Computed values

ScCoSr2O5 (P2_1, No. 4) | r2SCAN+U | highest spin moment in any atom-centred sphere: 2.72 μ_B | energy change from the most favourable altermagnetic order to the most favourable competing order: -94 meV per magnetic atom
La6CaSe8 (Fm-3m, No. 225) | r2SCAN+rVV10 | small-sphere absorption in water over the 400–700 nm range: 8.6 μm²/μm³ | small-sphere absorption in water over the 700–1350 nm range: 27 μm²/μm³
NiLiF4 (P2_1/c, No. 14) | r2SCAN+U shifted to the HSE06 gap | refractive index at 33° from [001] at a wavelength of 589 nm: 1.75 | refractive index n along [010] at λ = 589 nm: 1.80 | refractive index for 589 nm light polarised at an angle of 10° to the a-axis: 1.85
NiRu3Mo2 (P3m1, No. 156), +2.25% shear strain between [11-20] and [1-100] | r2SCAN | electronic DOS in a window of about ±0.2 eV centered on the Fermi energy: 1.013 states/eV per atom | energy difference ΔE with respect to the unstrained lattice: 1.815 meV/atom | shearing stress (τ): 1.949 GPa
In–As–Te–Se glass (6 at.% In, 10 at.% As, 76 at.% Te and 8 at.% Se) | r2SCAN+rVV10 (remark: a learned potential made the glass; this method failed its lab check; its conductivities tend to be low) | Allen-Feldman thermal conductivity at 600 K: 0.140 W/m-K
okayamalite (Ca2SiB2O7) | r2SCAN | highest linear electro-optical (Pockels) coefficient: 0.44 pm/V | largest product of the cubed refractive index and the Pockels coefficient: 2.27 pm/V | maximum electro-optic figure of merit n³r/ε (ε along the field): 0.25 pm/V
SnGe2O4 (P4_2/mbc, No. 135) | r2SCAN | distance to the convex hull: 142 meV/atom | energy of cohesion: 4.64 eV atom⁻¹ | mass per unit volume: 5.16 g/cc | spin-orbit-corrected formation energy per atom: -1.433 eV atom⁻¹
CoMn3Sc2 (Cmcm, No. 63) | r2SCAN | volume per atom: 15.7 Å³/atom
VW (Cmmm) | r2SCAN | volume per atom: 14.6 Å³/atom
Pd5ZnAl2 (I4/mmm) | r2SCAN | Drude plasma energy ħΩ_p: 6.18 eV | RMS Fermi velocity: 7.93 ×10⁵ m/s | product of electrical resistivity ρ and carrier mean free path λ: 10.8 ×10⁻¹⁶ Ω m² | ħω_p,min: 5.61 eV | highest plasma frequency ω_p in any direction: 7.17 eV | ρ × λ (best axis): 8.40 ×10⁻¹⁶ Ω m²
ZnTb5S4 (I4/m, No. 87), (310) surface plane | RPBE (remark: on (310), next to Tb and Zn) | RPBE energy barrier for N2 dissociation from the molecularly adsorbed state: 0.50 eV
PbHgTe2 (P4/mmm, No. 123) | LDA | volume per atom: 29.4 Å³/atom